First-principles data

At the DFT (r2SCAN) level, SrHOF (P6<sub>3</sub>mc, No. 186) (sheared by +4.5% between the [1-100] and [11-20] axes) shows an energy relative to the unstrained cell of 1.696 meV/atom and a shear stress of 0.903 GPa.
At the DFT (r2SCAN) level, Ba<sub>2</sub>Sr<sub>4</sub>N<sub>3</sub>H<sub>3</sub> (C2/m, No. 12) (+0.5% equibiaxial strain in (010)) shows an energy relative to the unstrained cell of 0.250 meV/atom and a mean in-plane stress, positive in tension of 0.386 GPa.
At the DFT (PBEsol) level, In<sub>3</sub>B<sub>2</sub>SbAs<sub>4</sub> (Imm2, No. 44) (uniaxial [100] strain of -2.4%) (remark: doubtful) shows an energy relative to the unstrained cell of 3.264 meV/atom.
At the EAM (force field) level, Co4Ni3Cu (P2/m) (-1% uniaxial strain along [010]) shows an energy relative to the unstrained cell of 0.716 meV/atom and a uniaxial stress, positive in tension of -2.112 GPa.
At the DFT (r2SCAN) level, wolframite InTaO4 (P2/c) (-1% biaxial strain in the (001) plane) shows an energy relative to the unstrained cell of 2.584 meV/atom and a mean in-plane stress, positive in tension of -3.145 GPa.
According to MACE-MPA-0 (machine-learned potential), FeCoNi<sub>6</sub> (Cmcm, No. 63) (+1% equibiaxial strain in (010)) has an energy relative to the unstrained cell of 1.886 meV/atom and a mean in-plane stress, positive in tension of 2.653 GPa.
According to DFT (LDA), InGaZnO4 (R3m) (+0.75% uniaxial strain along [1-100]) has an energy relative to the unstrained cell of 0.315 meV/atom and a uniaxial stress, positive in tension of 1.170 GPa.
According to r2SCAN+D3(BJ), SnMo<sub>3</sub>S<sub>7</sub>Te (P3m1, No. 156) (sheared by +4.5% between the [1-100] and [0001] axes) has an energy relative to the unstrained cell of 0.971 meV/atom and a shear stress of 0.423 GPa.
At the DFT (r2SCAN) level, IrN2 (P21/c) (-0.75% biaxial strain in the (100) plane) (remark: doubtful: two programs disagree under PBEsol) shows an energy relative to the unstrained cell of 3.242 meV/atom.
According to PET-OMat-S (machine-learned potential), Ru<sub>4</sub>NiCu<sub>3</sub>Al<sub>8</sub> (Amm2, No. 38) (-0.5% equibiaxial strain in (010)) has an energy relative to the unstrained cell of 0.461 meV/atom and a mean in-plane stress, positive in tension of -1.127 GPa.
At the DFT (r2SCAN) level, ZnIn2SnO6 (R3) (+1.2% uniaxial strain along [0001]) shows an energy relative to the unstrained cell of 0.935 meV/atom and a uniaxial stress, positive in tension of 2.073 GPa.
According to SevenNet-l3i5 (machine-learned potential), Mg2SiO4 (Fd-3m) (+3% biaxial strain in the (110) plane, other dimensions held) has an energy relative to the unstrained cell of 20.97 meV/atom and a mean in-plane stress, positive in tension of 10.99 GPa.
According to GFN1-xTB (tight binding), Al<sub>4</sub>NP<sub>2</sub>As (Pmm2, No. 25) (uniaxial [001] strain of -0.5%) has an energy relative to the unstrained cell of 0.087 meV/atom and a uniaxial stress, positive in tension of -0.306 GPa.
At the DFT (PBEsol) level, CdGaSbTe (R3m) (+0.75% biaxial strain in the (0001) plane) shows an energy relative to the unstrained cell of 0.827 meV/atom and a mean in-plane stress, positive in tension of 0.654 GPa.
According to GFN1-xTB (tight binding), Be<sub>4</sub>Se<sub>3</sub>O (P-43m, No. 215) (uniaxial [110] strain of -1%) has an energy relative to the unstrained cell of 0.797 meV/atom and a uniaxial stress, positive in tension of -1.763 GPa.
At the PET-OMat-S (machine-learned potential) level, CrRh<sub>5</sub> (P4/mmm, No. 123) (uniaxial [100] strain of +1.2%) shows an energy relative to the unstrained cell of 2.258 meV/atom and a uniaxial stress, positive in tension of 4.341 GPa.
At the DFT (r2SCAN) level, ordered BaCuP<sub>0.5</sub>As<sub>0.5</sub> (P-6m2, No. 187) (+3% equibiaxial strain in (10-10)) (remark: doubtful) shows an energy relative to the unstrained cell of 15.31 meV/atom.
At the SevenNet-0 (machine-learned potential) level, Mn<sub>3</sub>Pt (P-4m2, No. 115) (uniaxial [100] strain of -1.6%) (remark: doubtful) shows an energy relative to the unstrained cell of 0.621 meV/atom and a uniaxial stress, positive in tension of -1.299 GPa.
According to DFT (PBEsol), Y2ScInN4 (Cmmm) (+1.2% biaxial strain in the (001) plane) has an energy relative to the unstrained cell of 4.451 meV/atom and a mean in-plane stress, positive in tension of 4.435 GPa.
At the DFT (PBEsol) level, AlVO<sub>4</sub> (F-43m, No. 216) ((001) in-plane biaxial strain of +2%, no out-of-plane cell relaxation) shows an energy relative to the unstrained cell of 9.892 meV/atom and a mean in-plane stress, positive in tension of 3.776 GPa.
According to vdW-DF-C09, Ca<sub>3</sub>SeC<sub>3</sub> (Cmmm, No. 65) (uniaxial [010] strain of +1.5%) has an energy relative to the unstrained cell of 2.343 meV/atom and a uniaxial stress, positive in tension of 2.442 GPa.
According to PET-OMat-S+D3(BJ) (machine-learned potential), Li<sub>4</sub>NCl (R-3m, No. 166) (-1.5% equibiaxial strain in (10-10)) has an energy relative to the unstrained cell of 1.817 meV/atom and a mean in-plane stress, positive in tension of -1.667 GPa.
At the PET-OMat-S (machine-learned potential) level, In<sub>2</sub>AlNAs<sub>2</sub> (I-4m2, No. 119) (+1% equibiaxial strain in (001)) shows an energy relative to the unstrained cell of 1.425 meV/atom and a mean in-plane stress, positive in tension of 0.974 GPa.
At the MACE-MPA-0 (machine-learned potential) level, Ti6CoPt (I4/mmm) (+2% biaxial strain in the (001) plane, other dimensions held) shows an energy relative to the unstrained cell of 12.60 meV/atom and a mean in-plane stress, positive in tension of 6.074 GPa.
According to WC, NaAlAsH (P6<sub>3</sub>mc, No. 186) (uniaxial [11-20] strain of -2%) has an energy relative to the unstrained cell of 2.110 meV/atom and a uniaxial stress, positive in tension of -1.768 GPa.
At the DFT (r2SCAN) level, Hg4STe3 (P-43m) (+1.5% biaxial strain in the (001) plane) shows an energy relative to the unstrained cell of 1.451 meV/atom and a mean in-plane stress, positive in tension of 0.509 GPa.
At the MACE-MPA-0+D3(BJ) (machine-learned potential) level, InGaS<sub>3</sub> (Cmc2<sub>1</sub>, No. 36) ([100] axis strained by -3%, remaining dimensions unchanged) shows an energy relative to the unstrained cell of 7.685 meV/atom and a uniaxial stress, positive in tension of -3.879 GPa.
At the DFT (r2SCAN) level, kesterite-type Cu<sub>2</sub>ZnSnS<sub>4</sub> (uniaxial [110] strain of -2.4%) shows an energy relative to the unstrained cell of 3.356 meV/atom and a uniaxial stress, positive in tension of -2.190 GPa.
At the hybrid DFT (HSE06) level, hcp Al (P6<sub>3</sub>/mmc, No. 194) (uniaxial [0001] strain of -1.6%) (remark: doubtful) shows an energy relative to the unstrained cell of 1.765 meV/atom.
At the DFT (PBEsol) level, zinc-blende BP (F-43m) (+1.5% shear strain between [110] and [001]) shows an energy relative to the unstrained cell of 1.521 meV/atom and a shear stress of 2.822 GPa.
According to DFT (r2SCAN), AgGaO2 (I-42d) (-2.4% uniaxial strain along [110]) has an energy relative to the unstrained cell of 1.947 meV/atom and a uniaxial stress, positive in tension of -1.905 GPa.
According to SevenNet-l3i5 (machine-learned potential), CaZn<sub>7</sub>O<sub>8</sub> (P3m1, No. 156) ((10-10) in-plane biaxial strain of +2.25%, no out-of-plane cell relaxation) has an energy relative to the unstrained cell of 10.22 meV/atom and a mean in-plane stress, positive in tension of 5.376 GPa.